{"formula": "CrFe₂GaN", "sg": "C2/m, no. 12", "xc": "r2SCAN meta-GGA", "bulk modulus B [GPa]": 140}
{"formula": "Eu₂YAl₆Ge₆", "sg": "P3̄1m, no. 162", "xc": "PET-OMat-S (machine-learned potential)", "bulk modulus B [GPa]": 64}